Computed values

r2SCAN meta-GGA predicts that Pd6Pt2Al (P42/mnm) has an unscreened free-electron (Drude) plasma energy of 4.98 eV, a minimum Drude plasma frequency over polarization directions of 4.87 eV, a localized surface plasmon resonance quality factor −ε_1/ε_2 at 633 nm of 0.78, an opaque-surface solar absorptance α_sol of 27 %, a T_lum (film thickness 10 nm) of 24 % and a hyperbolic window width of 0.00 eV.
r2SCAN meta-GGA gives cubic HfAgAu₂ (Fm3̄m) an unscreened free-electron (Drude) plasma energy of 6.11 eV, a lowest plasmon excitation energy of 12.14 eV, a localized surface plasmon resonance quality factor −ε_1/ε_2 at 633 nm of 1.3, an opaque-surface solar absorptance α_sol of 32 %, a T_lum (film thickness 10 nm) of 50 % and an average interband dielectric loss factor ε″ over the 800–2500 nm band of 37.
r2SCAN meta-GGA predicts that monoclinic Hf₂Pd₃ (C2/m) has an unscreened free-electron (Drude) plasma energy of 3.88 eV, a minimum Drude plasma frequency over polarization directions of 3.34 eV, a lowest plasmon excitation energy of 12.09 eV, an opaque-surface solar absorptance α_sol of 49 %, a T_lum (film thickness 10 nm) of 38 % and a hyperbolic window width of 0.00 eV.
r2SCAN meta-GGA gives Y3Mg3PtSi2 (P-62m) an unscreened free-electron (Drude) plasma energy of 2.46 eV, a minimum Drude plasma frequency over polarization directions of 1.84 eV, a lowest plasmon excitation energy of 14.25 eV, an opaque-surface solar absorptance α_sol of 49 %, a T_lum (film thickness 10 nm) of 28 % and a hyperbolic window width of 0.00 eV.
r2SCAN meta-GGA predicts that BaNiRhGe2 (I-4m2) has an unscreened free-electron (Drude) plasma energy of 3.49 eV, a minimum Drude plasma frequency over polarization directions of 2.25 eV, a lowest plasmon excitation energy of 12.42 eV, a localized surface plasmon resonance quality factor −ε_1/ε_2 at 633 nm of 0.27, an opaque-surface solar absorptance α_sol of 47 % and a T_lum (film thickness 10 nm) of 39 %.
r2SCAN meta-GGA gives orthorhombic TiFeSi (Amm2) an unscreened free-electron (Drude) plasma energy of 2.29 eV, a minimum Drude plasma frequency over polarization directions of 1.70 eV, a lowest plasmon excitation energy of 19.75 eV, an opaque-surface solar absorptance α_sol of 45 %, a T_lum (film thickness 10 nm) of 21 % and a hyperbolic window width of 0.00 eV.
r2SCAN meta-GGA gives LaNi6Al6 (Immm) an unscreened free-electron (Drude) plasma energy of 3.52 eV, a minimum Drude plasma frequency over polarization directions of 2.65 eV, a lowest plasmon excitation energy of 15.51 eV, a localized surface plasmon resonance quality factor −ε_1/ε_2 at 633 nm of 0.26, an opaque-surface solar absorptance α_sol of 39 % and a T_lum (film thickness 10 nm) of 30 %.
r2SCAN meta-GGA gives Ti6PtAs2 (P-62m) an unscreened free-electron (Drude) plasma energy of 3.15 eV, a minimum Drude plasma frequency over polarization directions of 2.08 eV, a lowest plasmon excitation energy of 17.70 eV, a localized surface plasmon resonance quality factor −ε_1/ε_2 at 633 nm of 0.16, an opaque-surface solar absorptance α_sol of 41 % and a T_lum (film thickness 10 nm) of 23 %.
r2SCAN meta-GGA predicts that tetragonal Nb₃Ag₂ (I4/mmm) has an unscreened free-electron (Drude) plasma energy of 4.60 eV, a minimum Drude plasma frequency over polarization directions of 4.29 eV, a lowest plasmon excitation energy of 11.89 eV, an opaque-surface solar absorptance α_sol of 39 %, a T_lum (film thickness 10 nm) of 16 % and a hyperbolic window width of 0.00 eV.
r2SCAN meta-GGA predicts that tetragonal La₂Ni₄CuGa₃ (P4̄m2) has an unscreened free-electron (Drude) plasma energy of 4.25 eV, a minimum Drude plasma frequency over polarization directions of 3.04 eV, a lowest plasmon excitation energy of 13.40 eV, a localized surface plasmon resonance quality factor −ε_1/ε_2 at 633 nm of 0.43, an opaque-surface solar absorptance α_sol of 37 % and a T_lum (film thickness 10 nm) of 27 %.
r2SCAN meta-GGA gives tetragonal ErRu₂Ge₂ (I4/mmm) an unscreened free-electron (Drude) plasma energy of 4.35 eV, a minimum Drude plasma frequency over polarization directions of 3.82 eV, a lowest plasmon excitation energy of 15.69 eV, an opaque-surface solar absorptance α_sol of 50 %, a T_lum (film thickness 10 nm) of 30 % and a hyperbolic window width of 0.00 eV.
r2SCAN meta-GGA gives monoclinic Ca₂Rh₃Ir₃B₄ (P2/m) an unscreened free-electron (Drude) plasma energy of 3.96 eV, a minimum Drude plasma frequency over polarization directions of 3.73 eV, a lowest plasmon excitation energy of 12.28 eV, an opaque-surface solar absorptance α_sol of 50 %, a T_lum (film thickness 10 nm) of 27 % and a hyperbolic window width of 0.00 eV.
r2SCAN meta-GGA gives rhombohedral Na₂Pt₃In (R3̄m) an unscreened free-electron (Drude) plasma energy of 4.75 eV, a minimum Drude plasma frequency over polarization directions of 4.59 eV, a localized surface plasmon resonance quality factor −ε_1/ε_2 at 633 nm of 0.41, an opaque-surface solar absorptance α_sol of 38 %, a T_lum (film thickness 10 nm) of 29 % and a hyperbolic window width of 0.00 eV.
r2SCAN meta-GGA gives tetragonal CaPd₈ (I4/mmm) an unscreened free-electron (Drude) plasma energy of 4.70 eV, a minimum Drude plasma frequency over polarization directions of 4.59 eV, a lowest plasmon excitation energy of 8.42 eV, a localized surface plasmon resonance quality factor −ε_1/ε_2 at 633 nm of 0.55, an opaque-surface solar absorptance α_sol of 33 % and a T_lum (film thickness 10 nm) of 27 %.
r2SCAN meta-GGA gives orthorhombic FeCoGaAl (Pmmm) an unscreened free-electron (Drude) plasma energy of 4.21 eV, a minimum Drude plasma frequency over polarization directions of 3.95 eV, a lowest plasmon excitation energy of 18.97 eV, an opaque-surface solar absorptance α_sol of 48 %, a T_lum (film thickness 10 nm) of 31 % and a hyperbolic window width of 0.00 eV.
r2SCAN meta-GGA gives monoclinic TiPd₆Al₂ (C2/m) an unscreened free-electron (Drude) plasma energy of 3.95 eV, a minimum Drude plasma frequency over polarization directions of 3.45 eV, a localized surface plasmon resonance quality factor −ε_1/ε_2 at 633 nm of 0.21, an opaque-surface solar absorptance α_sol of 37 %, a T_lum (film thickness 10 nm) of 21 % and a hyperbolic window width of 0.00 eV.